DFT-r2SCAN gives tetragonal SrRbSb [P4/nmm, tetragonal] a volume of the conventional unit cell of 277.1 Å³ and a number of atoms in the cell of 6. PET-OMat-S (machine-learned potential) gives cubic Cu7Si [Fm-3m, cubic] a unit cell volume of 378.5 Å³ and a number of formula units Z of 4. DFT-r2SCAN gives tetragonal AmCe4N5 [I4/mmm, tetragonal] a volume of the conventional unit cell of 324.8 Å³, a number of formula units Z of 2 and a volume per atom of 16.24 Å³. DFT (LDA) gives trigonal ZnGeTe [P3m1, trigonal] a conventional cell volume (3 atoms) of 64.44 Å³. DFT-r2SCAN gives tetragonal Al3AgNaSi [P4/nmm, tetragonal] a volume of the unit cell (Z = 2) of 234.8 Å³. PET-OMat-S (machine-learned potential) predicts that hexagonal Al3ScC3 [P-6m2, hexagonal] has a unit-cell volume (7 atoms) of 95.42 Å³. PET-OMAD-S+D3(BJ) (machine-learned potential) predicts that hexagonal GaInSe2 [P63mc, hexagonal] has a unit cell volume of 201.0 Å³ and a number of formula units Z of 2. r²SCAN+U gives cubic Cu3YO3 [Im-3, cubic] a volume of the unit cell (56 atoms) of 737.0 Å³. r²SCAN+U gives monoclinic VMgP4O12 [C2/c, monoclinic] a volume of the unit cell (72 atoms) of 869.8 Å³. r²SCAN+U+rVV10 predicts that tetragonal TiGeO3 [I4/m, tetragonal] has a cell volume of 546.8 Å³, a number of atoms in the cell of 40 and a volume per atom of 13.67 Å³. r²SCAN+SOC predicts that rhombohedral InCu2Ba [R-3m, rhombohedral] has a volume of the unit cell (hexagonal axes, 12 atoms) of 301.4 Å³ and a volume per atom of 25.12 Å³. rev-vdW-DF2 gives orthorhombic ordered CdS0.75Se0.25 [Pmm2, orthorhombic] a volume of the unit cell (8 atoms) of 182.4 Å³. DFT-r2SCAN predicts that orthorhombic CuLaSrS3 [Cmcm, orthorhombic] has a conventional cell volume (24 atoms) of 570.8 Å³. OFR2 predicts that tetragonal IrLaSiN [P4/nmm, tetragonal] has a conventional cell volume (8 atoms) of 131.0 Å³ and a volume per atom of 16.38 Å³. DFT-r2SCAN predicts that ScAlSiO5 [P21/c] has a volume of the unit cell of 405.8 Å³ and a number of formula units Z of 4. PBEsol+D3(BJ) gives orthorhombic Mg3SbAs [Cmme, orthorhombic] a volume of the conventional unit cell of 496.6 Å³ and a number of formula units Z of 4.